r²SCAN+rVV10 run on H6LiSr2Tc (#225) finished: net magnetic moment per f.u. = 0.00 μ_B
r²SCAN+rVV10 run on Rb3Te6TlU2 (#12) finished: net magnetic moment = 0.00 μB/formula unit
r2SCAN run on Co2IrNi (#22) (remark: another spin order may be lower) finished: total magnetic moment = 5.53 μB/formula unit
r²SCAN+rVV10 run on CaMnSi (P4/nmm) (remark: other calculations of this phase find no net moment) finished: magnetic moment = 2.30 μB per formula unit